{"compound": "Sc3InS6", "space_group": "R3", "system": "temperature: 300, mass of: In, mass: 45.0", "method": "Boltzmann equation in r2SCAN, with In's mass set to 45", "κ_l,avg (300 K, BTE, r2SCAN, mass of one element modified) [W/m·K]": 4.22, "phonon thermal conductivity κ_ph in the highest-κ direction at room temperature, from the Boltzmann equation with r2SCAN and a modified mass for one element [W/m·K]": 4.88, "lattice thermal conductivity along the least conductive direction at room temperature (BTE, r2SCAN, one element's atomic mass modified) [W/m·K]": 3.89, "ratio of maximum to minimum directional lattice thermal conductivity at room temperature from the Boltzmann transport equation with r2SCAN and an altered atomic mass for one element": 1.26, "mean phonon thermal conductivity of the isotopically pure crystal at room temperature from the Boltzmann transport equation in r2SCAN, with the mass of one element altered [W/m·K]": 4.23, "mean fractional linewidth ⟨Γ/ω⟩ at room temperature from the phonon BTE (r2SCAN, one element assigned a different mass) [%]": 2.12}